{"compound": "tetragonal Sr2HfTiSe6", "space_group": "P4mm, No. 99", "method": "r2SCAN meta-GGA", "unit cell volume [Å³]": 269.2, "number of atoms in the cell": 10, "volume per atom [Å³]": 26.93}
{"compound": "Sr3Ir2O7", "space_group": "P2/c", "method": "r2SCAN meta-GGA", "unit cell volume (Z = 2) [Å³]": 317.8}
{"compound": "tetragonal lanthanum copper oxytelluride", "space_group": "P4/nmm, No. 129", "method": "PBE0", "volume of the unit cell (Z = 2) [Å³]": 164.2, "volume per atom [Å³]": 20.53}
{"compound": "hexagonal Sc3Ir2Sn3", "space_group": "P-62m, No. 189", "method": "AM05", "unit cell volume (8 atoms) [Å³]": 154.4}
{"compound": "trigonal Ti2Si2WC5", "space_group": "P3m1, No. 156", "method": "r2SCAN meta-GGA", "volume of the unit cell (Z = 1) [Å³]": 119.9, "volume per atom [Å³]": 11.99}
{"compound": "hexagonal PrRh3B2", "space_group": "P6/mmm, No. 191", "method": "r²SCAN+rVV10", "cell volume V (Z = 1) [Å³]": 80.58, "volume per atom [Å³]": 13.43}
{"compound": "cubic Cs3SO4F", "space_group": "P-43m, No. 215", "method": "SevenNet-l3i5 (machine-learned potential)", "volume of the unit cell (Z = 1) [Å³]": 217.5}
{"compound": "Sr2PbO4-type cadmium stannate", "method": "vdW-DF-cx", "volume of the unit cell (14 atoms) [Å³]": 177.7}
{"compound": "cubic Zn3Ge", "space_group": "Pm-3m, No. 221", "method": "HSE06 hybrid DFT", "cell volume V [Å³]": 65.14, "number of atoms in the cell": 4}
{"compound": "tetragonal Zr3TiO8", "space_group": "I-42m, No. 121", "method": "MACE-MPA-0 (machine-learned potential)", "conventional cell volume [Å³]": 277.1, "number of formula units Z": 2, "volume per atom [Å³]": 11.55}
{"compound": "cubic Ga4GeS4", "space_group": "Pa-3, No. 205", "method": "r2SCAN meta-GGA", "conventional cell volume (72 atoms) [Å³]": 1530}
{"compound": "tetragonal In2GaAsBi2", "space_group": "I-4m2, No. 119", "method": "PET-MAD-S 1.6 (machine-learned potential)", "volume of the conventional unit cell (Z = 2) [Å³]": 393.8}
{"compound": "rhombohedral GaZr4Se8", "space_group": "R-3m, No. 166", "method": "r²SCAN+rVV10", "volume of the unit cell (hexagonal axes) [Å³]": 1000, "number of atoms in the cell": 39, "volume per atom [Å³]": 25.64}
{"compound": "monoclinic OsRuAl4", "space_group": "C2/m, No. 12", "method": "DFT (PBE)", "conventional cell volume (Z = 2) [Å³]": 167.8}
{"compound": "trigonal GeZr4S3Se7", "space_group": "P3m1, No. 156", "method": "rVV10", "unit cell volume [Å³]": 371.0, "number of formula units Z": 1, "volume per atom [Å³]": 24.73}
{"compound": "tetragonal TaMn2", "space_group": "I4/mmm, No. 139", "method": "vdW-DF-cx", "conventional cell volume [Å³]": 78.26, "number of formula units Z": 2}
{"compound": "orthorhombic TlInS", "space_group": "Cmcm, No. 63", "method": "HSE06 hybrid DFT", "unit cell volume [Å³]": 348.5, "number of atoms in the cell": 12}
{"compound": "tetragonal Lu2AsO2", "space_group": "I4/mmm, No. 139", "method": "SOGGA", "volume of the conventional unit cell [Å³]": 165.6, "number of formula units Z": 2}
{"compound": "monoclinic AlIn3P3As", "space_group": "Pm, No. 6", "method": "PET-OMAD-S (machine-learned potential)", "volume of the conventional unit cell [Å³]": 197.5, "number of formula units Z": 1, "volume per atom [Å³]": 24.69}
{"compound": "monoclinic CdHgTeSe", "space_group": "Cm, No. 8", "method": "PET-MAD-S 1.6 (machine-learned potential)", "unit-cell volume (16 atoms) [Å³]": 515.1}
{"compound": "Zr4Cu", "space_group": "I4/mmm", "method": "r2SCAN meta-GGA", "unit cell volume [Å³]": 207.9, "number of formula units Z": 2, "volume per atom [Å³]": 20.79}
{"compound": "cubic CrMnCoSi", "space_group": "F-43m, No. 216", "method": "r2SCAN meta-GGA", "volume of the unit cell [Å³]": 178.7, "number of atoms in the cell": 16}
{"compound": "trigonal In4Al2PSb5", "space_group": "P3m1, No. 156", "method": "r2SCAN meta-GGA", "unit cell volume (12 atoms) [Å³]": 379.2}
{"compound": "hcp gold", "method": "DFT-LDA", "volume of the conventional unit cell (2 atoms) [Å³]": 33.37}
{"compound": "rhombohedral zinc metasilicate", "space_group": "R32, No. 155", "method": "r2SCAN meta-GGA", "conventional cell volume (hexagonal axes, 30 atoms) [Å³]": 265.2}
{"compound": "inverse perovskite Ba3PbO", "space_group": "Pm-3m, No. 221", "method": "WC", "volume of the unit cell [Å³]": 160.7, "number of formula units Z": 1, "volume per atom [Å³]": 32.13}
{"compound": "trigonal Sr5PbS6", "space_group": "P-31m, No. 162", "method": "GAM", "volume of the conventional unit cell [Å³]": 344.4, "number of formula units Z": 1, "volume per atom [Å³]": 28.70}
{"compound": "Y3MoO7", "space_group": "C2221", "method": "r²SCAN+U", "unit cell volume (44 atoms) [Å³]": 575.5}
{"compound": "rhombohedral Ca2Hg2FeO5", "space_group": "R-3m, No. 166", "method": "DFT (PBEsol)", "conventional cell volume (hexagonal axes) [Å³]": 940.2, "number of formula units Z": 6, "volume per atom [Å³]": 15.67}
{"compound": "MgAgInSi", "space_group": "Cm", "method": "DFT-LDA", "volume of the conventional unit cell [Å³]": 160.0, "number of formula units Z": 2}
{"compound": "orthorhombic CeIrPt", "space_group": "Imma, No. 74", "method": "HSE06 hybrid DFT", "unit cell volume [Å³]": 217.8, "number of formula units Z": 4, "volume per atom [Å³]": 18.15}
{"compound": "Zr9N10", "space_group": "R3m", "method": "r2SCAN meta-GGA", "unit cell volume (hexagonal axes, Z = 3) [Å³]": 717.1}